{"formula": "NaBaSbS3", "sg": "P21/c", "case": "holes in the valence band", "xc": "HSE06 + SOC", "Seebeck coefficient α for a doping density of 1e+18/cm³ at 900 K [μV K⁻¹]": 676, "Seebeck coefficient α for a doping density of 1e+19/cm³ at 900 K [μV K⁻¹]": 478, "Seebeck coefficient α for a doping density of 1e+20/cm³ at 900 K [μV K⁻¹]": 283, "Seebeck coefficient α for a doping density of 1e+21/cm³ at 900 K [μV K⁻¹]": 104}
{"formula": "NaMgBr2Cl", "sg": "Cmcm", "xc": "r2SCAN meta-GGA", "Mg quadrupolar coupling magnitude [MHz]": 0.730, "max. NQR freq. (Mg) [MHz]": 0.210, "electric field gradient V_zz at Br [×10²¹ V/m²]": -12.8, "quadrupole asymmetry parameter for bromine": 0.32, "Br quadrupolar coupling magnitude [MHz]": 95.9, "max. NQR freq. (Br) [MHz]": 48.8}
{"formula": "BaCu2Ge", "sg": "Pmmn", "xc": "r2SCAN meta-GGA", "CIE 1976 lightness": 76, "a*": 2, "b* coordinate in CIELAB colour space": 9, "chroma in the CIE L*a*b* colour space": 9}
{"formula": "Na2ReO3", "sg": "P63/mcm", "xc": "HSE06 hybrid DFT", "theoretical electronic band gap [eV]": 2.95}
{"formula": "MgP6N12H4", "sg": "Cmce", "xc": "r2SCAN shifted to the HSE06 gap", "refractive index along the a axis at 589 nm": 1.96, "refractive index along the b axis at 589 nm": 1.97, "refractive index at 589 nm for light polarized along c": 1.93}
{"formula": "brownmillerite-type Sr2MnAlO5", "case": "600 K", "xc": "r2SCAN+U", "median mean free path Λ of thermal energy carriers [nm]": 1.7, "median heat-carrier speed [km s⁻¹]": 3.1, "τ_median of heat-conducting phonons [ps]": 0.81}
{"formula": "27R-SiC", "sg": "R3m", "case": "+1.5% strain applied along the [1-100] axis", "xc": "HSE06 hybrid DFT", "lowest zone-centre optic mode frequency (negative when imaginary) [cm^-1]": 102.2}
{"formula": "Al6VCrMn8", "sg": "I4/mmm", "xc": "r2SCAN meta-GGA", "remark": "doubtful", "electronic density of states near the Fermi level (within about 0.4 eV) [states/eV per atom]": 0.533, "spin polarization near the Fermi level [%]": -29.43, "Hill shear modulus [GPa]": 64.89, "polycrystalline Young's modulus (Hill) [GPa]": 156.1, "elastic modulus C11 [GPa]": 213.3, "elastic modulus C12 [GPa]": -15.66}
{"formula": "Mg2V2O7", "sg": "P-1", "case": "+1.5% isotropic strain within the (001) plane", "xc": "HSE06 hybrid DFT", "theoretical lowest direct band-gap energy E_dir [eV]": 4.509, "energy relative to the unstrained structure [meV atom⁻¹]": 2.630, "average in-plane stress (σ_xx + σ_yy)/2 (tensile > 0) [GPa]": 2.083}
{"formula": "Fe2Pd3Pt2Ni", "sg": "Pmm2", "xc": "MACE-MPA-0 (machine-learned potential)", "lowest zone-centre optic mode frequency (negative when imaginary) [cm^-1]": 69.54}
{"formula": "double perovskite Sr2SmNbO6", "xc": "r2SCAN meta-GGA", "average Bader volume of Sr [Å³]": 16.7, "average Bader volume of Sm [Å³]": 15.0, "average Bader volume of Nb [Å³]": 8.9, "average Bader volume of O [Å³]": 14.7}
{"formula": "ZnSe", "sg": "P3m1", "case": "+3% biaxial strain in the (0001) plane, other dimensions held", "xc": "PET-OMAD-S (machine-learned potential)", "energy relative to the unstrained structure [meV atom⁻¹]": 17.47, "average in-plane stress (σ_xx + σ_yy)/2 (tensile > 0) [GPa]": 3.905}